Task: estimate the DFT (r2SCAN) result for CeCuCd in P-62m.
Answer: energy above hull 23 meV/atom, cohesive energy 3.20 eV/atom, states at Fermi level 0.94 per eV per atom, unenhanced Sommerfeld coefficient 6.66 mJ/(mol K²) and density 7.76 g/cm³

Task: estimate the PBEsol+DMFT result for NiAs-type titanium monotelluride (TiTe).
Answer: electronic heat capacity coefficient γ 6.288 mJ/(mol K²)

Task: estimate the DFT (r2SCAN) result for ScMo2Al4 in I4/mmm.
Answer: energy above hull 7 meV/atom, cohesive energy 4.64 eV/atom, states at Fermi level 0.44 per eV per atom, unenhanced Sommerfeld coefficient 7.21 mJ/(mol K²) and density 4.96 g/cm³

Task: estimate the DFT (r2SCAN) result for Cu4Nb5Ge4 in I4/m.
Answer: energy above hull 0.0 meV/atom, cohesive energy 5.25 eV/atom, states at Fermi level 0.29 per eV per atom, unenhanced Sommerfeld coefficient 8.7 mJ/(mol K²) and density 8.60 g/cm³